Simulation summary

Au1 Ga1 Se2 (I-42m, No. 121)
functional: r2SCAN + SOC
valence spin splitting: 100 meV
valence spin splitting coefficient α: 0.49 eV Å
conduction spin splitting: 0.00 meV
conduction spin splitting coefficient α: 0.15 eV Å